At the r²SCAN level, ScZrC<sub>2</sub> (No. 166) shows a conventional cell volume (hexagonal axes) of 155.5 Å³ and a number of formula units Z of 3.
At the PBE+U level, LaCr7O12 (C2/m) shows a volume of the unit cell of 426.4 Å³ and a number of atoms in the cell of 40.
At the GGA-PBEsol level, Nb<sub>2</sub>Si (No. 189) shows a cell volume of 145.2 Å³, a number of atoms in the cell of 9 and a volume per atom of 16.13 Å³.
At the EAM (force field) level, B2 nickel monoaluminide (No. 221) shows a cell volume V (Z = 1) of 26.65 Å³.
At the r2SCAN+rVV10 level, Sn<sub>3</sub>TeSe<sub>2</sub> (No. 62) shows a cell volume V (Z = 4) of 696.0 Å³.
According to GFN1-xTB (tight binding), SiC (P42/mnm) has a unit cell volume (Z = 4) of 94.89 Å³ and a volume per atom of 11.86 Å³.
According to HSE, LuCu2O4 (I41/a) has a cell volume V of 296.6 Å³, a number of atoms in the cell of 28 and a volume per atom of 10.59 Å³.
At the HSE level, CsNa<sub>2</sub>PSe<sub>4</sub> (No. 121) shows a volume of the unit cell (Z = 2) of 505.0 Å³ and a volume per atom of 31.56 Å³.
At the MACE-MPA-0 (machine-learned potential) level, CoFe (No. 65) shows a cell volume V of 46.40 Å³ and a number of formula units Z of 2.
According to MS-B86bl, TiPd2Sb (P4/mmm) has a volume of the conventional unit cell of 66.12 Å³, a number of formula units Z of 1 and a volume per atom of 16.53 Å³.
At the r²SCAN level, Cs<sub>3</sub>Au<sub>3</sub>Bi<sub>2</sub> (No. 64) shows a conventional cell volume of 1332 Å³ and a number of formula units Z of 4.
According to GGA-PBEsol, K<sub>2</sub>AuGaCl<sub>6</sub> (No. 225) has a unit cell volume (40 atoms) of 1006 Å³.